Calculated properties

## monoclinic Ac3Si2O7Cl3 (space group P2_1, no. 4)
r²SCAN results
mean Bader charge (Ac): 2.35 e
mean Bader charge (Si): 3.31 e
mean Bader charge (O): -1.62 e
mean Bader charge (Cl): -0.78 e

## orthorhombic La10NiSi5 (space group Fmm2, no. 42)
r²SCAN results
mean Bader charge (La): 1.02 e
mean Bader charge (Ni): -1.47 e
mean Bader charge (Si): -1.74 e

## AgAu (space group Pmmn)
r²SCAN results
mean Bader charge (Ag): 0.17 e
mean Bader charge (Au): -0.17 e

## monoclinic C3H6N10O2 (space group Pc, no. 7)
r2SCAN+rVV10 results
mean Bader charge (C): 1.26 e
mean Bader charge (H): 0.49 e
mean Bader charge (O): -0.53 e
mean Bader charge (N): -0.57 e